SevenNet-0 (machine-learned potential) gives tetragonal Ba4MgZn (space group P4/mmm) a unit cell volume of 275.4 Å³ and a number of formula units Z of 1.

r²SCAN+rVV10 predicts that Bi2Sb2Te (space group R-3m) has a unit cell volume (hexagonal axes, Z = 3) of 476.1 Å³ and a volume per atom of 31.74 Å³.